HSE06 gives PtCu3Al (space group No. 44) a unit cell volume (10 atoms) of 130.4 Å³.
r2SCAN gives wurtsalt ZnZrN2 (space group P3m1) a cell volume V of 49.12 Å³ and a number of atoms in the cell of 4.
r²SCAN+rVV10 gives GdBi2O4Cl (space group No. 123) a unit cell volume of 133.6 Å³ and a number of formula units Z of 1.
r2SCAN predicts that CoNiSi4 (space group No. 166) has a unit cell volume (hexagonal axes) of 227.5 Å³ and a number of formula units Z of 3.